Simulation summary

r2SCAN run on KNa4GaO4 in No. 61 finished: volume = 14.4 Å³ per atom
r2SCAN run on CsLiOsO4 in No. 82 finished: volume = 21.2 Å³ per atom
r2SCAN run on Ag2CdSiS3Te in Cm, +2.4% biaxial strain in the (001) plane finished: volume = 24.5 Å³ per atom
r2SCAN+rVV10 run on RbCd3Cl7 in C2/m finished: volume = 24.9 Å³ per atom